Crystal  Symmetry  Functional  Remark  Result
HfGe3O8  P2  PET-MAD-S 1.6+D3(BJ) (machine-learned potential)  -  unit-cell volume (Z = 1) 117.5 Å³
TlCaF₅  #123  optB86b-vdW  -  unit cell volume (7 atoms) 86.17 Å³
In3AlSb4  Pmmm  LDA  -  unit-cell volume (8 atoms) 206.0 Å³
CuSn₃O₄  #99  LDA  -  volume of the unit cell (Z = 1) 123.3 Å³
AlBNP  #12  LDA  -  unit cell volume 198.6 Å³; number of formula units Z 4; volume per atom 12.41 Å³
GaAlAsSb  #26  PBEsol+D3(BJ)  -  unit cell volume 200.3 Å³; number of formula units Z 2
InIrO  P-3  r2SCAN  -  conventional cell volume 1032 Å³; number of formula units Z 24
Mg₂YAu₂  #139  r2SCAN  -  unit cell volume (Z = 2) 213.2 Å³
AuCuSn₂  #164  PBE  -  unit cell volume (4 atoms) 85.88 Å³; volume per atom 21.47 Å³
SrAu₂GeS₂Se₂  #5  TM  -  unit-cell volume 399.5 Å³; number of formula units Z 2
Tl₃AsS₄ fangite  -  RPBE  it relaxed far from the starting structure  volume of the conventional unit cell 1197 Å³; number of atoms in the cell 32
UFe₄B  #191  PBEsol  doubtful  conventional cell volume (12 atoms) 138.4 Å³
CTe2  Pnma  LDA  -  conventional cell volume 369.5 Å³; number of formula units Z 4
Li₄Fe₂SiGe  #164  PBE  -  volume of the unit cell 233.3 Å³; number of formula units Z 2
Hf₅C₄N  #71  r2SCAN  -  volume of the conventional unit cell 246.6 Å³; number of atoms in the cell 20
KFeF₃  #221  r2SCAN  not the ground state  unit-cell volume (Z = 1) 68.76 Å³
CaBi2O6  P-31m  PBEsol  -  conventional cell volume (Z = 1) 132.8 Å³
CuPt-ordered InAlP2  R3m  PBE  -  unit cell volume (hexagonal axes) 282.0 Å³; number of formula units Z 3; volume per atom 23.50 Å³
Li4Ni2Fe5O12  P21  r²SCAN+U  -  volume of the conventional unit cell (Z = 2) 428.7 Å³; volume per atom 9.320 Å³
ReO3-type AlF₃  -  PBE  -  cell volume V (Z = 1) 48.10 Å³
CaNi2Al  P4/mmm  SevenNet-l3i5 (machine-learned potential)  -  volume of the unit cell 61.52 Å³; number of atoms in the cell 4
MgSiO₃  #8  r2SCAN  -  unit cell volume 202.8 Å³; number of atoms in the cell 20
Sr₃InPO₃  #194  PBEsol  -  conventional cell volume (16 atoms) 380.4 Å³; volume per atom 23.78 Å³
MgZn4Se5  Pmn21  r2SCAN  -  unit cell volume 452.6 Å³; number of formula units Z 2